the Bethe-Salpeter equation (on r2SCAN's bands) predicts that CuNbO3 (copper niobium oxide) [C2/m] has a lowest singlet exciton binding energy from the Bethe–Salpeter equation of 0.454 eV, a splitting between the lowest singlet and the lowest bright exciton of 14 meV, an energy difference ΔE between the first non-dark singlet state and the lowest singlet state of 14 meV, a total oscillator strength of the first bright excitonic transition of 0.19 per nm³, a f_osc (first bright exciton, optimal polarization) of 0.6 per nm³ and an E(S1) − E(T1) of 62.0 meV.
the Bethe-Salpeter equation (on r2SCAN's bands) gives SnTa2O6 (tin tantalum oxide) [C2/c] a lowest singlet exciton binding energy from the Bethe–Salpeter equation of 0.301 eV, an energy difference ΔE between the first non-dark singlet state and the lowest singlet state of 145 meV and an E(S1) − E(T1) of 12.8 meV.
the Bethe-Salpeter equation (on r2SCAN's bands) gives LiOH·H2O [C2/m] a lowest singlet exciton binding energy from the Bethe–Salpeter equation of 1.388 eV, a splitting between the lowest singlet and the lowest bright exciton of 0.000 meV, an energy difference ΔE between the first non-dark singlet state and the lowest singlet state of 0.000 meV, a total oscillator strength of the first bright excitonic transition of 2.15 per nm³, a f_osc (first bright exciton, optimal polarization) of 6.4 per nm³ and an E(S1) − E(T1) of 315.6 meV.
the Bethe-Salpeter equation (on r2SCAN's bands) gives 3C-AlN a lowest singlet exciton binding energy from the Bethe–Salpeter equation of 0.219 eV, a splitting between the lowest singlet and the lowest bright exciton of 0.000 meV and an energy difference ΔE between the first non-dark singlet state and the lowest singlet state of 0.000 meV. Experimentally, AlN (wurtzite, P63mc) has an exciton binding energy of 57 meV.
the Bethe-Salpeter equation (on r2SCAN's bands) predicts that NH4In2Br3 [P2] has a lowest singlet exciton binding energy from the Bethe–Salpeter equation of 0.337 eV, a splitting between the lowest singlet and the lowest bright exciton of 0.000 meV, a total oscillator strength of the first bright excitonic transition of 0.65 per nm³, a f_osc (first bright exciton, optimal polarization) of 1.9 per nm³ and an E(S1) − E(T1) of 161.8 meV.
the Bethe-Salpeter equation (on r2SCAN's bands) predicts that Li3CuS2 (lithium copper sulfide) [Ibam] has a lowest singlet exciton binding energy from the Bethe–Salpeter equation of 0.213 eV, an energy difference ΔE between the first non-dark singlet state and the lowest singlet state of 0.000 meV and an E(S1) − E(T1) of 17.9 meV.
the Bethe-Salpeter equation (on r2SCAN's bands) gives vacancy-ordered double perovskite Rb2TeCl6 [Fm-3m] a lowest singlet exciton binding energy from the Bethe–Salpeter equation of 0.836 eV, a splitting between the lowest singlet and the lowest bright exciton of 0.000 meV, a total oscillator strength of the first bright excitonic transition of 1.48 per nm³, a f_osc (first bright exciton, optimal polarization) of 1.5 per nm³ and an E(S1) − E(T1) of 1056.8 meV.
the Bethe-Salpeter equation (on r2SCAN's bands) predicts that Lu2Hf2O7 (lutetium hafnium oxide) [P1] has a lowest singlet exciton binding energy from the Bethe–Salpeter equation of 0.524 eV and an energy difference ΔE between the first non-dark singlet state and the lowest singlet state of 0.000 meV.
the Bethe-Salpeter equation (on r2SCAN's bands) predicts that CsLiThSe3 (cesium lithium thorium selenide) [Cmcm] has a lowest singlet exciton binding energy from the Bethe–Salpeter equation of 0.455 eV and a total oscillator strength of the first bright excitonic transition of 0.30 per nm³.
the Bethe-Salpeter equation (on r2SCAN's bands) predicts that ZrO2SCl4 [P-1] has a lowest singlet exciton binding energy from the Bethe–Salpeter equation of 1.644 eV, an energy of the first bright exciton relative to the lowest singlet of 6 meV, a total oscillator strength of the first bright excitonic transition of 0.15 per nm³, a f_osc (first bright exciton, optimal polarization) of 0.5 per nm³ and an E(S1) − E(T1) of 1085.6 meV.
the Bethe-Salpeter equation (on r2SCAN's bands) gives SrAl(HF2)F4 [C2] (gap: G0W0) a lowest singlet exciton binding energy from the Bethe–Salpeter equation of 1.349 eV, a splitting between the lowest singlet and the lowest bright exciton of 0.000 meV, an energy difference ΔE between the first non-dark singlet state and the lowest singlet state of 0.000 meV, a total oscillator strength of the first bright excitonic transition of 0.46 per nm³, a f_osc (first bright exciton, optimal polarization) of 1.4 per nm³ and an E(S1) − E(T1) of 108.4 meV.
the Bethe-Salpeter equation (on r2SCAN's bands) predicts that PbGeF4 [P4/nmm] has a lowest singlet exciton binding energy from the Bethe–Salpeter equation of 0.696 eV, a splitting between the lowest singlet and the lowest bright exciton of 0.000 meV, a total oscillator strength of the first bright excitonic transition of 5.69 per nm³, a f_osc (first bright exciton, optimal polarization) of 8.5 per nm³ and an E(S1) − E(T1) of 621.7 meV.